tetragonal NiEuGe₃ (I4mm) was studied in r2SCAN meta-GGA, where its unit cell volume (10 atoms) equals 183.7 Å³.

Within PET-MAD-S 1.6 (machine-learned potential), orthorhombic Pd₂Fr₄SbAs (Amm2) is found to have a conventional cell volume of 618.3 Å³ and a number of formula units Z of 2.

Within r2SCAN meta-GGA, trigonal Al₄PAs₂Sb (P3m1) is found to have a unit-cell volume of 190.3 Å³ and a number of formula units Z of 1.

orthorhombic Al₃Au₅ (Cmmm) was studied in DFT (PBEsol), where its volume of the conventional unit cell (Z = 2) equals 259.5 Å³.

Within HSE06 hybrid DFT, orthorhombic ZnAgPdSc (Imm2) is found to have a cell volume V of 135.0 Å³ and a number of atoms in the cell of 8.

Within r2SCAN meta-GGA, cubic quadruple perovskite Mn₇PbO₁₂ is found to have a unit cell volume of 408.0 Å³ and a number of formula units Z of 2.

Within HSE06 hybrid DFT, Ba8Cu3Ag3Zn2 (P1) is found to have a volume of the unit cell of 590.8 Å³ and a number of atoms in the cell of 16.

Nb2V2C3 (C2/m) was studied in HSE06 hybrid DFT, where its cell volume (14 atoms) equals 156.5 Å³.

Within r2SCAN+rVV10, tetragonal PdBa₄P₂ (I-42d) is found to have a volume of the unit cell of 915.6 Å³ and a number of formula units Z of 4.

Within SOGGA, tetragonal Sr₂SbBr (I4₁/amd) is found to have a unit cell volume (16 atoms) of 552.6 Å³ and a volume per atom of 34.54 Å³.

Within PET-OMAD-S (machine-learned potential), monoclinic Ga₅AlIn₂P₆Sb₂ (Cm) is found to have a cell volume V of 750.7 Å³, a number of atoms in the cell of 32 and a volume per atom of 23.46 Å³.

Within r2SCAN meta-GGA, ScZrRh2 (P4/mmm) is found to have a unit cell volume (Z = 1) of 68.67 Å³.

cubic Li₃SbTe₄ (P-43m) was studied in r2SCAN meta-GGA, where its unit cell volume (8 atoms) equals 315.1 Å³.

KCl3 (Pnma) was studied in HSE06 hybrid DFT, where its volume of the unit cell equals 470.1 Å³, its number of formula units Z equals 4 and its volume per atom equals 29.38 Å³.

Within r2SCAN+D3, orthorhombic Mn₃B₄ (Immm) is found to have a unit-cell volume (Z = 2) of 112.4 Å³ and a volume per atom of 8.030 Å³.

orthorhombic SbGaB₂N₄ (Amm2) was studied in DFT (PBEsol), where its unit-cell volume (16 atoms) equals 156.5 Å³.

Within PET-OMat-S (machine-learned potential), Sc5Co4Ge (P4/mmm) is found to have a cell volume (Z = 1) of 160.2 Å³ and a volume per atom of 16.02 Å³.

Within PET-OMat-S (machine-learned potential), tetragonal ZnAgTe₂ (I-42d) is found to have a unit cell volume of 489.6 Å³ and a number of formula units Z of 4.

Within r2SCAN meta-GGA, tetragonal Nb₂Ta₅ (I4/mmm) is found to have a unit cell volume of 252.3 Å³ and a number of atoms in the cell of 14.

Tl2Ba2Se3 (R-3m) was studied in r2SCAN+rVV10, where its unit cell volume (hexagonal axes, 21 atoms) equals 736.5 Å³.

monoclinic IrNiGe₂ (P2₁/c) was studied in DFT (PBEsol), where its conventional cell volume equals 228.5 Å³ and its number of formula units Z equals 4.

Within PBE+D3(BJ), BiSb3Se2Te4 (Cm) is found to have a volume of the unit cell (Z = 2) of 600.8 Å³.

Within PBEsol+D3, tetragonal SnSrK₂S₄ (I-42m) is found to have a volume of the unit cell (16 atoms) of 405.7 Å³.

Within HISS, monoclinic LaHS₂ (P2₁/m) is found to have a volume of the conventional unit cell of 178.4 Å³ and a number of atoms in the cell of 8.